Calculated properties

[DFT-r2SCAN] NaAuC₂ (No. 123): slope of Eg versus pressure = -204 meV/GPa, calculated bandgap volume deformation potential αV = 5.71 eV, calculated derivative of the smallest direct gap with respect to ln V = 2.47 eV, K = 28.0 GPa